r2SCAN+rVV10 and r2SCAN gives Ga₂SnTe (I4̄2d) a second-order elastic constant C11 of 70.5 GPa, a second-order elastic constant C12 of 36.6 GPa, a second-order elastic constant C13 of 33.8 GPa, a second-order elastic constant C33 of 71.9 GPa, a second-order elastic constant C44 of 33.7 GPa and a second-order elastic constant C66 of 35.9 GPa.
r2SCAN+rVV10 gives a TaSb₂(101̄)/TaSe₃(102̄) stack a work of interfacial separation of 0.30 J m-2, a shortest nearest-neighbour distance across the interface of 2.92 Å and a Φ(TaSb₂) − Φ(TaSe₃) of -0.51 eV.
r2SCAN meta-GGA predicts that Ba₂Ir₃O₈ (C2/m) has a ρ_calc of 8.27 g/cm³, a decomposition energy (negative if stable) of 41 meV/atom and an atomisation energy per atom of 5.27 eV per atom.
r2SCAN meta-GGA predicts that Heusler Au2ZrIn (Fm-3m) (remark: metallic, and in good metals electrons carry most of the heat) has an electronic thermal conductivity from the Wiedemann–Franz law at 300 K of 29 W/(m·K), a K/G of 5.30, a longitudinal acoustic velocity of 3.67 km/s, a transverse sound velocity of 1.43 km/s, an average speed of sound of 1.62 km/s, a Debye temperature (Θ_D) of 179 K and a minimal lattice thermal conductivity (k_min) of 0.50 W/(m·K).